First-principles data

Task: estimate the r²SCAN result for a spinel CuRh2S4(111) slab [Fd-3m, no. 227].
Answer: workfunction 5.0 eV

Task: estimate the r²SCAN result for a (100) slab of Nd-Ir-Tl compound Nd11Ir4Tl9 [Cmmm, no. 65].
Answer: workfunction 2.8 eV

Task: estimate the r²SCAN result for the (0001) surface of Ti2AlC MAX phase [P63/mmc] (ending in Al over Ti).
Answer: workfunction 4.2 eV

Q: What does r2SCAN+rVV10+SOC give for a (010) slab of lanthanum aluminum silicide (La2AlSi) [Pmc21, no. 26] (t_film = 6.1 Å)?
A: The workfunction is 3.3 eV.

Task: estimate the r²SCAN result for the (101) surface of CaPd2As2 [I4/mmm] (ending in Pd over As).
Answer: workfunction 4.9 eV

Q: What does r²SCAN give for a (10-14) slab of niobium vanadium boride (Nb3VB8) [P6/mmm, no. 191]?
A: The workfunction is 4.4 eV.

Q: What does r²SCAN give for the (20-21) surface of ScSe [P63/mmc]?
A: The workfunction is 3.1 eV.

Q: What does r²SCAN give for a (10-10) slab of Y-Rh-Au compound Y3Rh2Au3 [P-62m, no. 189] (t_film = 18.5 Å)?
A: The workfunction is 3.4 eV.

Q: What does r²SCAN give for the (001) surface of HfAl2Ge [I4/mmm] (ending in HfGe over 2 Al)?
A: The workfunction is 4.0 eV.

Task: estimate the r²SCAN result for the (110) surface of Hf4ZrC5 [I4/mmm] (6.9 Å film).
Answer: workfunction 3.8 eV

Q: What does r²SCAN give for a (100) slab of Tm-Mg compound Tm3Mg11 [Immm, no. 71]?
A: The workfunction is 3.8 eV.

Task: estimate the HISS+SOC result for a (101) film of BaPt4Al4 (about 8 Å thick (on the ordered crystal's own axes), with Zn for the outermost Al).
Answer: workfunction 4.3 eV